r²SCAN shifted to the HSE06 gap predicts that fluor-topaz (Al2SiO4F2) has a refractive index for 589 nm light polarised parallel to the a-axis of 1.58, a n (E ∥ b, λ = 589 nm) of 1.59 and a refractive index n_c at 589 nm of 1.58. Experiment gives it a refractive index of 1.62 (topaz, single crystal, at 589 nm) and a refractive index of 1.62 (topaz, at 589 nm, mean index). r²SCAN shifted to the HSE06 gap predicts that Ta4Co5Sb5 (I-4, #82) has an ordinary index n_o at 589 nm (E ⊥ c) of 5.32 and a refractive index n_c at 589 nm of 5.34. r²SCAN+U shifted to the HSE06 gap gives Ag2CoScF7 (Imma, #74) a refractive index for 589 nm light polarised parallel to the a-axis of 1.63, a n (E ∥ b, λ = 589 nm) of 1.62 and a refractive index n_c at 589 nm of 1.62. r²SCAN shifted to the HSE06 gap + spin-orbit coupling predicts that BiTiNbO6 (P1) has a refractive index at 49° from [001] at a wavelength of 589 nm of 2.36, a refractive index at 47° from [001] at a wavelength of 589 nm of 2.38 and a refractive index at 589 nm in a direction 39° from the a axis of 2.45. r²SCAN+rVV10 shifted to the HSE06 gap predicts that C6H6N2O8U (Pc, #7) has a refractive index at 589 nm in a direction 40° from the a axis of 1.74, a n (E ∥ b, λ = 589 nm) of 1.82 and a refractive index at 31° from [001] at a wavelength of 589 nm of 1.86. r²SCAN+rVV10 shifted to the HSE06 gap predicts that K4Nb2S11 (Pca21) has a refractive index for 589 nm light polarised parallel to the a-axis of 2.49, a n (E ∥ b, λ = 589 nm) of 2.52 and a refractive index n_c at 589 nm of 2.59. r²SCAN+rVV10 shifted to the HSE06 gap predicts that YbBiCl6 (C2) has a refractive index at 589 nm in a direction 55° from the a axis of 1.85, a n (E ∥ b, λ = 589 nm) of 1.88 and a refractive index at 34° from [001] at a wavelength of 589 nm of 1.92. r²SCAN shifted to the HSE06 gap predicts that Dy2GeTaN5 (Cmc21, #36) has a refractive index for 589 nm light polarised parallel to the a-axis of 3.19, a n (E ∥ b, λ = 589 nm) of 3.04 and a refractive index n_c at 589 nm of 2.95. r²SCAN shifted to the HSE06 gap predicts that Sr2Pb(OH)8 (P21/c, #14) has a n (E ∥ b, λ = 589 nm) of 1.73, a refractive index at 589 nm in a direction 10° from the a axis of 1.74 and a refractive index at 33° from [001] at a wavelength of 589 nm of 1.75. r²SCAN+rVV10 shifted to the HSE06 gap predicts that RbK3ZnSb2 (P63/mmc, #194) has an ordinary index n_o at 589 nm (E ⊥ c) of 2.64 and a refractive index n_c at 589 nm of 4.11. r²SCAN shifted to the HSE06 gap gives Bi7Ti4TaO21 (C2, #5) a n (E ∥ b, λ = 589 nm) of 2.42, a refractive index at 589 nm nearly normal to the bc plane of 2.42 and a refractive index at 4° from [001] at a wavelength of 589 nm of 2.47. r²SCAN+U shifted to the HSE06 gap gives AcCoRhO6 (P312, #149) an ordinary index n_o at 589 nm (E ⊥ c) of 1.47 and a refractive index n_c at 589 nm of 0.94. r²SCAN shifted to the HSE06 gap predicts that Sr2BeSi2O7 (P-421m, #113) has an ordinary index n_o at 589 nm (E ⊥ c) of 1.66 and a refractive index n_c at 589 nm of 1.69. r²SCAN shifted to the HSE06 gap + spin-orbit coupling gives Fr2ScF5 (P4/mmm, #123) an ordinary index n_o at 589 nm (E ⊥ c) of 1.51 and a refractive index n_c at 589 nm of 1.50. r²SCAN shifted to the HSE06 gap predicts that Sr3OS2 (P-3m1, #164) has an ordinary index n_o at 589 nm (E ⊥ c) of 2.09 and a refractive index n_c at 589 nm of 2.12. r²SCAN+rVV10 shifted to the HSE06 gap gives C12H24S4 (P21) a refractive index at 589 nm in a direction 20° from the a axis of 1.70, a n (E ∥ b, λ = 589 nm) of 1.72 and a refractive index at 14° from [001] at a wavelength of 589 nm of 1.76. r²SCAN+rVV10 shifted to the HSE06 gap gives SrBr2 (strontium dibromide) (Pnma, #62) a refractive index for 589 nm light polarised parallel to the a-axis of 1.80, a n (E ∥ b, λ = 589 nm) of 1.80 and a refractive index n_c at 589 nm of 1.81. r²SCAN shifted to the HSE06 gap predicts that Sr5(BO3)3Br (C2221) has a refractive index for 589 nm light polarised parallel to the a-axis of 1.74, a n (E ∥ b, λ = 589 nm) of 1.73 and a refractive index n_c at 589 nm of 1.73. r²SCAN shifted to the HSE06 gap predicts that PbPdIO6 (C2, #5) has a refractive index at 589 nm nearly normal to the ab plane of 2.48, a refractive index n at 30° from [010] (λ = 589 nm) of 2.70 and a refractive index at 589 nm in a direction 31° from the a axis of 2.94. r²SCAN shifted to the HSE06 gap gives Ba3Lu2O5F2 (I4/mmm) an ordinary index n_o at 589 nm (E ⊥ c) of 1.86 and a refractive index n_c at 589 nm of 1.85. r²SCAN+rVV10 shifted to the HSE06 gap gives V2O5 (divanadium pentoxide) (C2/m, #12) a n (E ∥ b, λ = 589 nm) of 2.32, a refractive index at 44° from [001] at a wavelength of 589 nm of 2.34 and a refractive index at 589 nm in a direction 44° from the a axis of 2.49. In experiments on V2O5 (Pmmn), the refractive index is 2.42. r²SCAN shifted to the HSE06 gap + spin-orbit coupling gives WTe2 (tungsten(IV) telluride) (P-6m2, #187) an ordinary index n_o at 589 nm (E ⊥ c) of 4.51 and a refractive index n_c at 589 nm of 3.74. r²SCAN shifted to the HSE06 gap gives Ba3CdSb2O9 (P-3m1, #164) an ordinary index n_o at 589 nm (E ⊥ c) of 2.12 and a refractive index n_c at 589 nm of 2.13. r²SCAN shifted to the HSE06 gap predicts that inverse spinel copper(II) gallate (P4122, #91) has an ordinary index n_o at 589 nm (E ⊥ c) of 2.04 and a refractive index n_c at 589 nm of 1.88.